compound & symmetry & functional & remark & net moment [μB/formula unit] \\
\hline
BaReO3Cl3 & P21 & r²SCAN & - & 0.00 \\
orthorhombic CoPdNi4 & Cmmm & r²SCAN & another spin order may be lower & 5.32 \\
cubic Rb3Bi & - & r2SCAN+rVV10 & - & 0.00 \\
monoclinic Ba2CoNbO6 & C2/m & r2SCAN+U & - & 0.00 \\
rhombohedral PbSnTe2 & R-3m & r2SCAN+rVV10 & - & 0.00 \\
hexagonal CaMn6Ge6 & P6/mmm & r²SCAN & - & 13.73 \\
ilmenite-type zinc metatitanate & - & r2SCAN+U & - & 0.00 \\
elpasolite-type Rb2NaAlF6 & - & PBE & - & 0.00 \\
orthorhombic Ti6IrPd5 & Immm & r²SCAN & - & 0.00 \\
BaSrPb2Sn2 & P2/m & r²SCAN & - & 0.00 \\
Sc(OCN)(OH)2 & Cc & HSE06 & - & 0.00 \\
BaOs2O6 & P-31m & r²SCAN & - & 0.00 \\
CrB-type LuGa & - & r²SCAN & the magnetic order is undecided & 0.2 \\
hexagonal Pt2PbSb & P-6m2 & r²SCAN & - & 0.00 \\
Zr2TiCu3 & P4/mmm & PBEsol & - & 0.19 \\
monoclinic NbSiTe6 & C2/m & r2SCAN+rVV10 & - & 0.00 \\